DFT results

[r²SCAN+rVV10] NbFeS5 (P21/m), at 600 K: median group velocity of heat-carrying phonons along the direction of lowest thermal conductivity = 1.4 km/s, κ-weighted median phonon lifetime for transport along the least conductive direction = 13 ps
[r²SCAN+rVV10] MgGeO3 (P21/m), at 300 K: median group velocity of heat-carrying phonons along the direction of lowest thermal conductivity = 1.7 km/s, κ-weighted median phonon lifetime for transport along the least conductive direction = 9.9 ps